Simulation summary

When $\mathrm{Zn_{Ag}}$ in AgZn$_2$AlTe$_4$ [I$\bar{4}$2m] (in the growth that favours it most) is calculated with r²SCAN+rVV10 with HSE06 band edges (remark: further charges may be stable), the formation energy with Fermi level at valence band top (charge +1) is -0.52 eV and the formation energy with Fermi level at valence band top (charge -1) is 3.50 eV.
We ran r²SCAN+rVV10 with HSE06 band edges on Ag vacancy in AgMg2AlTe4 [I-42m] (in the growth that favours it most) (remark: further charges may be stable) and found that its formation energy with Fermi level at valence band top (charge 0) is 1.02 eV and its formation energy with Fermi level at valence band top (charge -1) is 1.42 eV.
When $\mathrm{H_{i}}$ in δ-BiBO (in the growth that favours it most) is calculated with r²SCAN with HSE06 band edges (remark: further charges may be stable), the formation energy with Fermi level at valence band top (charge +1) is -1.72 eV and the formation energy with Fermi level at valence band top (charge -1) is 6.76 eV.
We ran r²SCAN with HSE06 band edges on $\mathrm{V_{Ge}}$ in ordered MgSn$_{0.5}$Ge$_{0.5}$P$_2$ [I$\bar{4}$] (in the growth that favours it most) and found that its formation energy with Fermi level at valence band top (charge +3) is 1.30 eV, its formation energy with Fermi level at valence band top (charge +2) is 0.96 eV, its formation energy with Fermi level at valence band top (charge +1) is 1.40 eV, its formation energy with Fermi level at valence band top (charge 0) is 1.94 eV, its formation energy with Fermi level at valence band top (charge -1) is 3.95 eV and its formation energy with Fermi level at valence band top (charge -2) is 5.53 eV.
When Ba on K's site in KMgP3O9 [P-6c2] (in the growth that favours it most) is calculated with r²SCAN with HSE06 band edges, the formation energy with Fermi level at valence band top (charge +1) is -2.96 eV, the formation energy with Fermi level at valence band top (charge 0) is 3.20 eV and the formation energy with Fermi level at valence band top (charge -1) is 7.85 eV.
When Cl on S's site in CaCuSF [P4/nmm] (in the growth that favours it most) is calculated with r²SCAN with HSE06 band edges (remark: further charges may be stable), the formation energy with Fermi level at valence band top (charge +1) is 0.45 eV and the formation energy with Fermi level at valence band top (charge -1) is 4.85 eV.
We ran r²SCAN with HSE06 band edges on Cl on S's site in CdSbS2Cl [Pnma] (site 4c at 0.24 0.25 0.33, in the growth that favours it most) and found that its formation energy with Fermi level at valence band top (charge +1) is -1.00 eV, its formation energy with Fermi level at valence band top (charge 0) is 1.25 eV and its formation energy with Fermi level at valence band top (charge -1) is 3.08 eV.
When S on Sb's site in Sb8Se3S9 [P-1] (site 2i at 0.36 0.17 0.47, in the growth that favours it most) is calculated with r²SCAN+rVV10 with HSE06 band edges, the formation energy with Fermi level at valence band top (charge +1) is 0.45 eV and the formation energy with Fermi level at valence band top (charge -1) is 1.56 eV.
When $\mathrm{V_{O}}$ in Bi$_{25}$GaO$_{39}$ [P1] (site 1a at 0.97 0.59 0.1, in the growth that favours it most) is calculated with r²SCAN with HSE06 band edges (remark: further charges may be stable), the formation energy with Fermi level at valence band top (charge +2) is -3.18 eV, the formation energy with Fermi level at valence band top (charge +1) is -0.24 eV and the formation energy with Fermi level at valence band top (charge 0) is 2.06 eV.
When $\mathrm{Mg_{In}}$ in indium vanadate [Cmcm] (in the growth that favours it most) is calculated with r²SCAN with HSE06 band edges, the formation energy with Fermi level at valence band top (charge +1) is 1.87 eV, the formation energy with Fermi level at valence band top (charge 0) is 2.09 eV and the formation energy with Fermi level at valence band top (charge -1) is 3.00 eV.
When $\mathrm{H_{i}}$ in YInF$_6$ [Fm$\bar{3}$m] (in the growth that favours it most) is calculated with r²SCAN with HSE06 band edges, the formation energy with Fermi level at valence band top (charge +1) is -3.30 eV, the formation energy with Fermi level at valence band top (charge 0) is 3.19 eV and the formation energy with Fermi level at valence band top (charge -1) is 8.44 eV.
When $\mathrm{N_{S}}$ in ordered Mg$_{0.2}$Cd$_{0.8}$S [I$\bar{4}$] (site 8g at 0.1 0.81 0.76, in the growth that favours it most) is calculated with r²SCAN+rVV10 with HSE06 band edges (remark: further charges may be stable), the formation energy with Fermi level at valence band top (charge +2) is 2.60 eV, the formation energy with Fermi level at valence band top (charge +1) is 3.00 eV, the formation energy with Fermi level at valence band top (charge 0) is 3.31 eV and the formation energy with Fermi level at valence band top (charge -1) is 4.12 eV.
We ran r²SCAN+rVV10 with HSE06 band edges on $\mathrm{V_{Ti}}$ in Li$_3$TlTiS$_4$ [P$\bar{4}$3m] (in the growth that favours it most) (remark: further charges may be stable) and found that its formation energy with Fermi level at valence band top (charge +2) is -1.43 eV, its formation energy with Fermi level at valence band top (charge +1) is 0.03 eV, its formation energy with Fermi level at valence band top (charge 0) is 1.57 eV, its formation energy with Fermi level at valence band top (charge -1) is 4.15 eV, its formation energy with Fermi level at valence band top (charge -2) is 6.39 eV and its formation energy with Fermi level at valence band top (charge -4) is 13.09 eV.
We ran r²SCAN with HSE06 band edges on $\mathrm{Mg_{Ga}}$ in AgCuGa$_2$Se$_4$ [I$\bar{4}$] (site 2d at 0 0.5 0.75, in the growth that favours it most) and found that its formation energy with Fermi level at valence band top (charge 0) is 0.79 eV and its formation energy with Fermi level at valence band top (charge -1) is 0.84 eV.
When $\mathrm{Te_{i}}$ in ordered Mg$_{0.5}$Cd$_{0.5}$Te [Pmn2$_1$] (in the growth that favours it most) is calculated with r²SCAN+rVV10 with HSE06 band edges (remark: further charges may be stable), the formation energy with Fermi level at valence band top (charge +2) is 1.44 eV, the formation energy with Fermi level at valence band top (charge +1) is 1.14 eV, the formation energy with Fermi level at valence band top (charge 0) is 1.40 eV, the formation energy with Fermi level at valence band top (charge -1) is 3.71 eV and the formation energy with Fermi level at valence band top (charge -2) is 5.89 eV.
We ran r²SCAN with HSE06 band edges on N on O's site in Sr4RhTaO8 [Cmmm] (site 8o at 0.25 0 0.25, in the growth that favours it most) and found that its formation energy with Fermi level at valence band top (charge -1) is 4.09 eV.
When substitutional vanadium on the Ga site in indium gallium zinc oxide [R3m] (in the growth that favours it most) is calculated with r²SCAN with HSE06 band edges, the formation energy with Fermi level at valence band top (charge +2) is -3.67 eV.
When $\mathrm{Mg_{Ga}}$ in zinc blende gallium(III) phosphide [F$\bar{4}$3m] (in the growth that favours it most) is calculated with r²SCAN with HSE06 band edges, the formation energy with Fermi level at valence band top (charge 0) is 1.52 eV and the formation energy with Fermi level at valence band top (charge -1) is 1.57 eV.
We ran r²SCAN+rVV10 with HSE06 band edges on $\mathrm{Te_{Zn}}$ in ordered Cd$_{0.75}$Zn$_{0.25}$Te [P$\bar{4}$3m] (in the growth that favours it most) and found that its formation energy with Fermi level at valence band top (charge +3) is 1.69 eV, its formation energy with Fermi level at valence band top (charge +2) is 0.91 eV, its formation energy with Fermi level at valence band top (charge +1) is 1.06 eV, its formation energy with Fermi level at valence band top (charge 0) is 1.49 eV, its formation energy with Fermi level at valence band top (charge -1) is 2.78 eV and its formation energy with Fermi level at valence band top (charge -2) is 4.26 eV.
When $\mathrm{Al_{Zn}}$ in β-NaFeO2-type zinc germanium nitride (in equilibrium with the phases into which the crystal would decompose) is calculated with r²SCAN with HSE06 band edges (remark: further charges may be stable), the formation energy with Fermi level at valence band top (charge +1) is -1.73 eV and the formation energy with Fermi level at valence band top (charge 0) is 1.50 eV.
When $\mathrm{V_{Ge}}$ in ordered ZnGe$_{0.5}$Si$_{0.5}$N$_2$ [I$\bar{4}$] (in equilibrium with the phases into which the crystal would decompose) is calculated with r²SCAN with HSE06 band edges (remark: further charges may be stable), the formation energy with Fermi level at valence band top (charge -2) is 12.08 eV and the formation energy with Fermi level at valence band top (charge -4) is 19.45 eV.
We ran r²SCAN with HSE06 band edges on $\mathrm{Ge_{Se}}$ in copper germanium selenide [Cc] (site 4a at 0.38 0.08 0.13, in the growth that favours it most) (remark: further charges may be stable) and found that its formation energy with Fermi level at valence band top (charge -2) is 1.87 eV.
When $\mathrm{Y_{Sr}}$ in strontium yttrium oxide [Fd$\bar{3}$m] (in the growth that favours it most) is calculated with r²SCAN with HSE06 band edges (remark: further charges may be stable), the formation energy with Fermi level at valence band top (charge +1) is -3.87 eV.
When $\mathrm{La_{Ba}}$ in Ba$_2$ZnSb$_2$ [Ibam] (in the growth that favours it most) is calculated with r²SCAN+rVV10 with HSE06 band edges, the formation energy with Fermi level at valence band top (charge +1) is 0.07 eV and the formation energy with Fermi level at valence band top (charge 0) is 0.85 eV.
When $\mathrm{H_{i}}$ in cubic hafnium tungstate (in the growth that favours it most) is calculated with r²SCAN with HSE06 band edges, the formation energy with Fermi level at valence band top (charge +1) is -2.63 eV, the formation energy with Fermi level at valence band top (charge 0) is 1.47 eV and the formation energy with Fermi level at valence band top (charge -1) is 5.76 eV.
When $\mathrm{N_{O}}$ in zirconium diphosphate [Pnnm] (site 2c at 0 0.5 0, in the growth that favours it most) is calculated with r²SCAN with HSE06 band edges (remark: The perfect crystal gains by a distortion that a defect or a carrier set off in another calculation, so it is probably unstable at 0 K, and these numbers are for the undistorted form), the formation energy with Fermi level at valence band top (charge 0) is 2.18 eV and the formation energy with Fermi level at valence band top (charge -1) is 4.39 eV.
We ran r²SCAN with HSE06 band edges on $\mathrm{Al_{Mg}}$ in fluoborite (Mg$_3$(BO$_3$)F$_3$) (in the growth that favours it most) and found that its formation energy with Fermi level at valence band top (charge +1) is -3.93 eV.
We ran r²SCAN+rVV10 with HSE06 band edges on Sb on Ca's site in Ca2Sb2S5 [P21/c] (site 4e at 0.11 0.22 0.31, in the growth that favours it most) and found that its formation energy with Fermi level at valence band top (charge +1) is -0.30 eV, its formation energy with Fermi level at valence band top (charge 0) is 1.28 eV, its formation energy with Fermi level at valence band top (charge -1) is 2.93 eV, its formation energy with Fermi level at valence band top (charge -2) is 5.26 eV and its formation energy with Fermi level at valence band top (charge -3) is 6.99 eV.
We ran r²SCAN+rVV10 with HSE06 band edges on $\mathrm{V_{Sr}}$ in Sr$_3$SiO [Pnma] (site 4c at 0.01 0.25 0.06, in the growth that favours it most) (remark: From another starting structure this defect rearranged the whole cell, so a lower form exists, its energies are upper limits, and its levels may be wrong) and found that its formation energy with Fermi level at valence band top (charge 0) is 2.06 eV, its formation energy with Fermi level at valence band top (charge -1) is 2.06 eV and its formation energy with Fermi level at valence band top (charge -2) is 2.08 eV.
We ran r²SCAN with HSE06 band edges on $\mathrm{V_{Sb}}$ in Mg$_2$GaSbN$_4$ [Pmn2$_1$] (in equilibrium with the phases into which the crystal would decompose) and found that its formation energy with Fermi level at valence band top (charge +3) is 1.44 eV, its formation energy with Fermi level at valence band top (charge +2) is 2.67 eV, its formation energy with Fermi level at valence band top (charge +1) is 4.15 eV, its formation energy with Fermi level at valence band top (charge -1) is 8.61 eV, its formation energy with Fermi level at valence band top (charge -2) is 11.86 eV and its formation energy with Fermi level at valence band top (charge -3) is 14.68 eV.
We ran r²SCAN+rVV10 with HSE06 band edges on S vacancy in Bi2OS2 [P4/nmm] (site 2c at 0.25 0.25 0.81, in the growth that favours it most) and found that its formation energy with Fermi level at valence band top (charge +2) is -1.05 eV and its formation energy with Fermi level at valence band top (charge 0) is 1.22 eV.
We ran r²SCAN with HSE06 band edges on $\mathrm{V_{O}}$ in columbite-type magnesium niobate (site 8d at 0.08 0.12 0.59, in the growth that favours it most) (remark: further charges may be stable) and found that its formation energy with Fermi level at valence band top (charge +2) is -5.22 eV, its formation energy with Fermi level at valence band top (charge +1) is -1.65 eV and its formation energy with Fermi level at valence band top (charge 0) is 2.48 eV.